Calculated properties

formula	symmetry	functional	median photon energy of the optical transitions [eV]
monoclinic Cd2NbO7Ta	Cm, No. 8	HSE06	9.109
orthorhombic Al2O6PbSn	Amm2, No. 38	TASK	8.880